Simulation summary

We ran LAK on tetragonal NbRu₅Al₄ in P4/mmm (pressurized to 3 GPa) and found that its mean density of states in a window of roughly ±0.2 eV centred on EF is 0.551 states/eV per atom.

When a (010)-oriented slab of Sr₄RhAg (film thickness ~14 Å, plane indexed on the ordered lattice, La replacing the outermost Sr atoms) is calculated with r²SCAN, the mean density of states in a window of roughly ±0.2 eV centred on EF is 0.828 states/eV per atom.